Pnma ZrPtGe(100) on a Pnma CaTiO₃(010) substrate by r²SCAN+rVV10 (remark: this method failed a lab check: work of separation) → work of separation 3.40 J/m²
Ag3Bi3TiS8 (R-3m) by HSE06 → electronic permittivity 12.9, refractive index 3.59, birefringence 0.900, reflectance below the gap 0.318, electronic polarisability 65.3 Å³ per formula unit
Ti₂NbAlC₂ (P6₃/mmc) by r2SCAN → logarithmic mean energy of the phonons that couple in r2SCAN 31.0 meV, product of λ and the phonons' mean square energy in r2SCAN 488 meV²
CuPt-ordered InGaP2 (R3m) by HSE06 + spin-orbit coupling → undoped Seebeck coefficient (a, 900 K) -418 μV/K, undoped Seebeck coefficient (c, 900 K) -460 μV/K
BaH2O7Cl2 (C2/c), Br substituting for Cl, 1 in 4 by r²SCAN+D4 → theoretical widest gap near the Fermi level 5.075 eV, theoretical gap between filled and empty levels 5.075 eV
K2AgZnBr5 (Cmc21) by r²SCAN+rVV10 → electrons per atom (filled shells, Br 4p) 5.7, band centre from the valence band top (filled shells, Br 4p) -2.27 eV
MnPtSbO₆ (Pc) by r²SCAN+U → quadrupole coupling size (Sb) 79.6 MHz, highest NQR line (Sb) 21.6 MHz
ordered Mg₀.₇₅Cd₀.₂₅F₂ (Immm) by optB86b-vdW (remark: doubtful: it includes the strain energy of another functional's geometry) → formation energy -3.33 eV per atom
K2Ca2(CO3)3 (R3) by r2SCAN → shear modulus 19.6 GPa, Young's modulus 52.1 GPa, Poisson ratio 0.33, density 2.67 g/cm³, hydrostatic bulk modulus 49.9 GPa, universal anisotropy index 0.62
AlPSe₄ (I222), at 300 K by r²SCAN+rVV10 → lattice thermal conductivity 3.2 W/(m K), isotopically pure lattice thermal conductivity 3.3 W/(m K), lattice thermal conductivity in 100 nm grains 2.6 W/(m K), lattice thermal diffusivity 2.4 mm²/s, isochoric heat capacity 1.33 MJ/(m³ K), heat capacity weighted anharmonic linewidth percent of frequency 2.2
Zr₄RhPd₃ (Pm) by r2SCAN → permittivity at 633 nm (ε1) -0.72, permittivity at 633 nm (ε2) 21
PtSe₂/MoTe₂ heterobilayer by r²SCAN+rVV10 → binding energy 16.06 meV/Å², spacing 3.653 Å, interface dipole 0.167 eV
UOSe (P4/nmm) by r2SCAN → nearest neighbours (U–O) 2.35 Å, nearest neighbours (U–Se) 3.06 Å
SbO2 (Pna21) by r2SCAN → energy above hull 0.0 meV/atom, cohesive energy 4.24 eV/atom, density 6.53 g/cm³, formation energy with spin-orbit coupling -1.482 eV/atom [experiment: density 6.59 g/cm³ (cervantite), formation enthalpy -214 kcal/mol for Sb2O4 (orthorhombic, 298 K); Sb2O4 (phase not stated): cohesive energy 4.1853 eV per atom (0 K)]
HfFeSb (F4̄3m) by r2SCAN → bulk modulus 127 GPa
thiospinel CoRh₂S₄ (Fd3̄m), (100) surface plane, outermost layer Co, subsurface 2 S, from the bulk band edges by HSE06 → surface ionization energy 6.09 eV